Computed values

AgAuSn8 (#21) by LDA -> mean density of states in a window of roughly ±0.4 eV centred on EF 0.465 states/eV per atom, max. Γ phonon freq. (computed cell) 157.8 cm-1
Al3P2As (#31) by LDA -> atomic volume 20.8 Å³/atom
ScHfSb (P4/nmm) by r2SCAN+rVV10 -> calculated electronic band gap 0.00 eV
BaMgSbH (#129) by PBEsol+D3 -> lowest q = 0 optical phonon frequency ν_opt (minus sign if imaginary) 71.07 cm-1
In6S7 (100) [P21/m] on GaAs (110) [F-43m] by r2SCAN+rVV10 -> W_sep 0.833 J/m², shortest nearest-neighbor distance across the interface 2.31 Å, interfacial dipole 0.391 eV
NbCrP (P-62m) by r2SCAN -> ωp 1.83 eV, square root of the mean-square Fermi velocity 1.82 ×10⁵ m/s, λ × ρ0 28.7 ×10⁻¹⁶ Ω m², ωp,min 1.67 eV, highest plasma frequency ωp in any direction 2.12 eV, product of resistivity and electron mean free path along the most favourable axis 21.8 ×10⁻¹⁶ Ω m²
(010)-oriented CaCuAl4 surface (#63) by r2SCAN+rVV10 -> E_surf 1.21 J/m²
Rb2Ni3S4 (#69), at 600 K by r2SCAN -> lattice thermal conductivity κL of an individual 100 nm crystallite along the a axis 1.9 W/(m K), phonon thermal conductivity in the b direction inside one 100 nm grain 1.8 W/(m K), c-axis lattice thermal conductivity of a single 100 nm grain 0.27 W/(m K)
KBiSn2Br8 (#10) by r2SCAN shifted to the HSE06 gap + SOC -> calculated absorption onset energy minus bandgap 0.29 eV, threshold energy for direct absorption of 10 per micrometer 2.16 eV, coefficient of direct absorption for 589 nm light 7.0 per μm, photovoltaic efficiency limit of a 0.5 μm film from direct optical transitions 19.4 %
Nb6Cr5Al (#71) by r2SCAN -> ωp 4.02 eV, square root of the mean-square Fermi velocity 3.47 ×10⁵ m/s, λ × ρ0 11.4 ×10⁻¹⁶ Ω m², ωp,min 3.73 eV, highest plasma frequency ωp in any direction 4.48 eV, product of resistivity and electron mean free path along the most favourable axis 9.45 ×10⁻¹⁶ Ω m²
YScIn2Te4 (P2/m) by r2SCAN+rVV10 -> single-crystal elastic constant C46 13.4 GPa
rubidium difluorophosphate (#62) by r2SCAN -> EFG Vzz (Rb) 2.27 ×10²¹ V/m², asymmetry parameter η of the Rb EFG tensor 0.16, magnitude of CQ(Rb) 7.33 MHz, max. NQR freq. (Rb) 3.68 MHz, EFG Vzz (P) -10.4 ×10²¹ V/m², asymmetry parameter η of the P EFG tensor 0.47